Compound	Space group	System	Theory	Remark	Surface energy σ [J/m2]	experimental value
Tl4V2O7	P-3m1	(10-10) surface, ending in 2 Tl over O	DFT (r2SCAN)	-	0.27	-
bcc Cu (211) surface	-	-	DFT (r2SCAN)	-	1.70	Cu (Fm-3m): mean surface energy = 1.65 J/m² (solid-vapor)
DyCu₄Zn₂ (101) surface	I4/mmm	-	DFT (r2SCAN)	-	1.50	-
InGa₃Sb₄ (110) surface	P4̄3m	-	r2SCAN+rVV10	-	0.63	-
AgCoPtO₄ (011) surface	Imma	without spin polarization	DFT (r2SCAN)	-	1.50	-
NaZnSnSb (110) surface	P2₁2₁2₁	-	DFT (r2SCAN)	-	0.39	-
β-Mn-type W₃Al₂C (310) surface	-	-	DFT (r2SCAN)	-	2.39	-
SiTe₂ (213̄1) surface	R3	-	r2SCAN+rVV10	may be polar	0.42	-
Nb₅MoB₁₂ (101̄6) surface	P6/mmm	-	DFT (r2SCAN)	-	1.69	-
Li₄CuAgGe₂ (101) surface	I4̄2d	-	r2SCAN+rVV10	-	1.14	-
Ba₂NiGe (112̄0) surface	R3m	6.4 Å thick layer	hybrid DFT (HSE06)	doubtful: it includes the strain energy of another functional's geometry	0.52	-
Ho₂ScHfRe₄Os₄ (0001) surface	P3m1	-	DFT (r2SCAN)	-	2.49	-
Ag₁₈CuN₆Se₅O₁₈ (101̄0) surface	P3	-	DFT (r2SCAN)	-	0.46	-
sulvanite-type Cu₃NbTe₄ (100) surface	-	-	r2SCAN+rVV10	-	0.56	-
θ-CuGa₂ (100) surface	-	terminated by half a layer of Ga over Cu	DFT (r2SCAN)	-	0.96	-
ZrTiVMnGe2	Pmc21	(111) surface	DFT (r2SCAN)	-	1.95	-
Bi4Te5Se	C2/m	(001) surface, ending in half a plane of Te over Te and Bi	r2SCAN+rVV10	-	0.27	-
L12 Ag₃Au (221) surface	-	-	DFT (r2SCAN)	-	1.03	-
Rh2CoSb	I4/mmm	(100) surface, 7.9 Å film	DFT (r2SCAN)	-	1.72	-
cubic pyrochlore Ca₂Nb₂O₇ (311) surface	-	-	DFT (r2SCAN)	-	1.46	-
LiSCN	Pnma	(100) surface	DFT (r2SCAN)	-	0.14	-
Zr₂CoNiGeSb (011̄5) surface	R3m	without spin polarization	DFT (r2SCAN)	may be polar	1.94	-
Ta₅Nb₃O₁₂ (001) surface	P1	-	DFT (r2SCAN)	-	1.08	-
BiN₂F₃ (001) surface	P2₁/m	terminated by N over N	r2SCAN+rVV10	-	0.10	-
HgRhSiO₄(OH)	Pnma	(101) slab	DFT (PBEsol)	-	0.89	-
Cs₂NaVO₄ (010) surface	P2₁/m	15.3 Å thick layer	hybrid DFT (HSE06)	-	0.31	-
BaAg2As2	I4/mmm	(001) surface, ending in half a plane of Ba over As	DFT (r2SCAN)	-	0.55	-
Y₅Os₄Ge₁₀ (110) surface	P4/mbm	-	DFT (r2SCAN)	-	1.33	-
Sr₄SbBr₅ (010) surface	C2/m	9.2 Å thick layer	DFT (r2SCAN)	-	0.42	-
Sc₄GeN₃ (101̄0) surface	P6₃/mmc	-	r2SCAN+rVV10	-	1.68	-
Sc₃AsTe (101̄) surface	P2₁/m	-	r2SCAN+rVV10	-	0.91	-
Li₅AgIn₄Al₂Te₁₂ (103) surface	I4̄	-	DFT (r2SCAN)	-	0.35	-